Calculated properties

Pr2MgPtO6 [P21/c]; DFT-r2SCAN; density 8.03 g/cm³; energy above competing phases -60 meV/atom
AgCd3Pd2Ra3 [P-62m, No. 189]; DFT-r2SCAN; volume 29.7 Å³/atom
B2 CoAl [Pm-3m]; DFT-r2SCAN; calculated band gap 0.00 eV; vs lab value: band gap 0 eV (metallic, no gap)
ClS2SbSr [Pnma, No. 62]; DFT-r2SCAN; net moment 0.00 μB/atom
Ba2F2O2 [C2/m, No. 12]; DFT-r2SCAN; energy above competing phases 18 meV/atom
GdNi2Si2 [I4/mmm]; DFT-r2SCAN; net moment 0.00 μB/atom
Bi5Pd3Sb [P31m, No. 157]; DFT-r2SCAN; volume 25.6 Å³/atom
Cd2S3Zn [P3m1, No. 156]; PET-OMAD-S (machine-learned potential) (remark: without LO-TO splitting); top optical phonon 323 cm-1
Ag4MoO4 [F-43m, No. 216]; DFT-r2SCAN; density 5.58 g/cm³; energy above competing phases 86 meV/atom; cohesive energy 4.10 eV/atom
AgCdSb3 [I4mm, No. 107], freestanding sheet, 2 layers thick; rVV10; cleavage energy 0.56 J/m2
Cl3FK4 [Pm-3m, No. 221]; DFT-PBEsol; bulk modulus 21 GPa
MnNi3O4 [R-3m, No. 166]; r2SCAN+U; largest atomic moment 4.19 μB; magnetisation 0.00 T; lead of parallel spins over the best other order -103 meV per magnetic atom